Simulation summary

Crystal & Functional & Result \\
\hline
film of cubic Co(111) on cubic Rb$_2$SnCl$_6$(111) & r²SCAN+rVV10 & shortest distance across 2.33 Å; interface dipole 1.11 eV \\
film of TiSi$_2$(010) (Fddd) on cubic BaSnO$_3$(100) & r²SCAN+rVV10 & shortest distance across 1.66 Å; interface dipole 0.626 eV \\
C2/m NbAs2(20-1) on P63/mmc InSe(0001) & r²SCAN+rVV10 & shortest distance across 3.16 Å; interface dipole 0.196 eV \\
Pm-3m NdCd(100) on R-3m Ca2AsI(0001), fit 3 & r²SCAN+rVV10 & shortest distance across 3.16 Å; interface dipole -0.733 eV \\
P213 CoSi(110) on Fd-3m La2Zr2O7(110) & r²SCAN+rVV10 & shortest distance across 1.68 Å; interface dipole 2.38 eV \\
Fm-3m NdSe(100) on P21/m V2O5(001) & r²SCAN+rVV10 & shortest distance across 2.24 Å; interface dipole -4.72 eV \\
Fd-3m LaNi2(111) on P2/c NiWO4(010) & r²SCAN+rVV10 & shortest distance across 1.96 Å \\
film of cubic HfIr$_3$(100) on rhombohedral Ba$_2$NF(10-14) & r²SCAN+rVV10 & shortest distance across 2.22 Å; interface dipole 3.61 eV \\
film of orthorhombic Ta$_5$B$_6$(111) on cubic PbS(100) & r²SCAN+rVV10 & shortest distance across 1.94 Å \\
F-43m TmNiSb(110) on Pn-3m Cu2O(110) & r²SCAN+rVV10 & shortest distance across 2.16 Å \\
film of orthorhombic Ni$_3$B(010) on cubic BN(111)B & r²SCAN+rVV10 & shortest distance across 1.86 Å; interface dipole -0.66 eV \\
P63/mmc Mo2GaC(10-10) on F-43m InP(110) & r²SCAN+rVV10 & shortest distance across 2.45 Å; interface dipole -0.03 eV \\